orthorhombic zinc tin nitride (Pmc21)
functional: r2SCAN+rVV10
unit cell volume (8 atoms): 106.6 Å³

monoclinic Sc2Hf2N3 (C2/m)
functional: r2SCAN
cell volume V: 185.1 Å³
number of atoms in the cell: 14
volume per atom: 13.22 Å³

tetragonal HfV2InC (P4/mmm)
functional: PBEsol
unit cell volume (Z = 1): 73.03 Å³

InB3As2Sb2 (P-4m2)
functional: HSE06
cell volume (Z = 1): 152.3 Å³
volume per atom: 19.04 Å³

InTiO3 (P63/mmc)
functional: r2SCAN+U
cell volume V: 120.4 Å³
number of atoms in the cell: 10
volume per atom: 12.04 Å³

monoclinic K3Ba6Bi2SbO3 (C2/m)
functional: MACE-MPA-0 (machine-learned potential)
cell volume V (30 atoms): 963.4 Å³

monoclinic LaZnHfAs3 (P21/m)
functional: r2SCAN
unit-cell volume (Z = 2): 276.4 Å³

trigonal MgCd3O4 (P3m1)
functional: PET-OMat-S (machine-learned potential)
cell volume: 126.9 Å³
number of formula units Z: 1
volume per atom: 15.87 Å³

cubic aluminium monoselenide (Fm-3m)
functional: rev-vdW-DF2
unit-cell volume: 162.9 Å³
number of formula units Z: 4
volume per atom: 20.36 Å³

cubic Sb4SiSe8 (F-43m)
functional: PBEsol+D3
volume of the unit cell (Z = 4): 1431 Å³

trigonal AlBN2 (P3m1)
functional: PBEsol
cell volume (4 atoms): 32.96 Å³

Hf2PtSi2 (Immm)
functional: vdW-DF2
unit cell volume: 176.2 Å³
number of formula units Z: 2
volume per atom: 17.62 Å³

Ta2WMo3 (P4/mmm)
functional: r2SCAN-L
cell volume V: 99.27 Å³
number of formula units Z: 1

monoclinic silicon monoselenide (C2/m)
functional: r2SCAN
cell volume V: 220.7 Å³
number of formula units Z: 4

rhombohedral Mg2Cu3As (R-3m)
functional: HISS
cell volume V (hexagonal axes, Z = 3): 273.0 Å³
volume per atom: 15.16 Å³

γ-Zr(H2PO4)(PO4)·2H2O
functional: r2SCAN+rVV10
unit cell volume (38 atoms): 426.7 Å³
volume per atom: 11.23 Å³

orthorhombic lead orthogermanate (Pmc21)
functional: r2SCAN
cell volume: 483.0 Å³
number of formula units Z: 4
volume per atom: 17.25 Å³

orthorhombic SrCdMn2O6 (Pmn21)
functional: r2SCAN+U
unit cell volume (20 atoms): 213.0 Å³

monoclinic AlIn3Ga2As2P4 (C2)
functional: r2SCAN
volume of the unit cell: 569.5 Å³
number of atoms in the cell: 24

tetragonal lithium hydride (P42/mnm)
functional: PBE
volume of the unit cell (8 atoms): 81.44 Å³

tetragonal YbMn2Ge2 (I4/mmm)
functional: PET-OMat-S (machine-learned potential)
volume of the unit cell: 163.5 Å³
number of atoms in the cell: 10
volume per atom: 16.35 Å³

WSSe (P-3m1)
functional: GFN1-xTB (tight binding)
unit cell volume (Z = 2): 107.7 Å³

SrRh2O6 (P-31m)
functional: MACE-MPA-0 (machine-learned potential)
unit cell volume: 129.4 Å³
number of formula units Z: 1

tetragonal La5Ag3 (P4/mmm)
functional: r2SCAN
volume of the conventional unit cell: 245.0 Å³
number of atoms in the cell: 8
volume per atom: 30.62 Å³

LiIrS2 (P-3m1)
functional: PET-MAD-S 1.6 (machine-learned potential)
unit cell volume (Z = 1): 63.48 Å³

hexagonal Ba2Ru3Ge3 (P63/mcm)
functional: r2SCAN+rVV10
cell volume (Z = 2): 420.6 Å³

Hf2TiCN2 (I4/mmm)
functional: PBEsol
conventional cell volume (12 atoms): 132.0 Å³

Pb3SnSe4 (Cmmm)
functional: r2SCAN
unit-cell volume (Z = 2): 463.5 Å³
volume per atom: 28.97 Å³

tetragonal indium monobismuthide (P4/nmm)
functional: PBEsol
unit cell volume: 116.2 Å³
number of atoms in the cell: 4

LiMgBN2 (I-4m2)
functional: r2SCAN+rVV10
cell volume V (Z = 2): 124.9 Å³

SiSe2 (I-42d)
functional: PET-MAD-S 1.6 (machine-learned potential)
conventional cell volume (Z = 4): 313.8 Å³
volume per atom: 26.15 Å³

monoclinic CaTiGeO5 (C2/c)
functional: r2SCAN
cell volume V (32 atoms): 386.9 Å³
volume per atom: 12.09 Å³